Compound & Space group & System & Method & Result \\
\hline
TiNb3C2 & P3m1 & - & LDA & volume per atom 13.3 Å3/atom \\
Ba2CaCu2HgO6 & P4/mmm & (103) surface, ending in O over O and Ba & r²SCAN & γ_surf 0.86 J/m^2 \\
Gd2Ni2O7 & Fd-3m & - & HSE06 & calculated bandgap 1.65 eV \\
RaSiCl6 & R-3 & - & HSE06 & calculated minimum direct energy gap 4.543 eV; hole conductivity effective mass (directional harmonic mean) 8.092 m_0 \\
ScNiSn & Pnma & - & r²SCAN & N(EF) with SOC 0.44 per eV per atom \\
VCrNiPt & Pmmm & - & r²SCAN & E_form -0.33 eV/atom \\
SrZnGa(10-12) slab & P63/mmc & - & r²SCAN & electron work function 3.36 eV \\
YCo4Ga8 & I4/mmm & - & r²SCAN & nearest-neighbour Co–Ga distance 2.49 Å; nearest-neighbour Y–Ga distance 2.93 Å \\